DFT results

| Compound | Symmetry | Case | Functional | Remark | Result |
|---|---|---|---|---|---|
| Cu2OsTeTi8 | No. 2 | - | HSE06+D3 | - | E_f -0.3 eV atom⁻¹ |
| Ag2O4SiZn | No. 82 | - | SevenNet-0 (machine-learned potential) | - | elastic constant C44 13.05 GPa; Voigt-Reuss-Hill Poisson ratio ν_VRH 0.430; longitudinal sound speed in the polycrystalline material 4.557 km/s; speed of sound (shear waves, polycrystal) 1.599 km/s; elastic Debye temperature θD 227.4 K |
| Au7Cu5 | No. 12 | - | r²SCAN | - | average QTAIM charge of Cu 0.30 e; average QTAIM charge of Au -0.22 e |
| low quartz (silica) | - | positive charge carriers (holes) | HSE06 + spin-orbit coupling | - | Seebeck coefficient at 900 K and a carrier concentration of 1e+18 cm⁻³ 879 μV K⁻¹; Seebeck coefficient at 900 K and a carrier concentration of 1e+19 cm⁻³ 681 μV K⁻¹; Seebeck coefficient at 900 K and a carrier concentration of 1e+20 cm⁻³ 482 μV K⁻¹; Seebeck coefficient at 900 K and a carrier concentration of 1e+21 cm⁻³ 283 μV K⁻¹ |
| GaSe(0001) [P63/mmc] covered by hexagonal MoS2(0001) | - | - | r2SCAN+rVV10 with HSE06 band edges | - | Ev(MoS2) - Ev(GaSe) -0.32 eV; Ec(MoS2) - Ec(GaSe) -0.67 eV |
| MgAl2Te2Se2 | P1 | - | r2SCAN+rVV10 | - | stiffness coefficient c45 -0.4 GPa; stiffness coefficient c46 1.3 GPa; stiffness coefficient c56 -0.4 GPa |
| GaSc3Te6 | No. 36 | interstitial H atom, Δμ at the growth limit of lowest defect ΔHf | r2SCAN+rVV10 with HSE06 band edges | - | defect formation enthalpy with the Fermi energy at midgap 1.14 eV |
| BaMg5In2 | Immm | - | r²SCAN | - | real permittivity ε′ at 633 nm -8.0; imaginary part of the dielectric function at 633 nm 26 |
| CaCuMg | No. 57 | neutral interstitial Ca, 24-atom simulation cell, with respect to the elemental phases | HSE | doubtful: it includes the strain energy of another functional's geometry | formation energy E_f 2.9 eV |
| defect chalcopyrite cadmium indium telluride | - | absolute temperature 600 K | r2SCAN+rVV10 | - | cutoff frequency for 50% of the phonon heat transport in 100 nm grains 29 1/cm; cutoff frequency for 90% of the phonon heat transport in 100 nm grains 53 1/cm |
| Ba5In2O2 | Amm2 | no spin | r2SCAN+rVV10 | - | mass per unit volume 5.38 g/cm3; E_coh 3.86 eV atom⁻¹; N(EF) 0.439 per eV per atom |
| Al2PdPt3Y2 | No. 156 | - | MACE-MPA-0 (machine-learned potential) | - | average volume per atom 19 A^3/atom |